1. LaAgAl6 in P4/mmm, constrained to the SrAgAl6 lattice: DFT-PBEsol density of states within about 0.2 eV of the Fermi level 0.352 states/eV per atom
2. TiTa2NbC4 in Pmm2: DFT-HSE06 density of states within about 0.2 eV of the Fermi level 0.275 states/eV per atom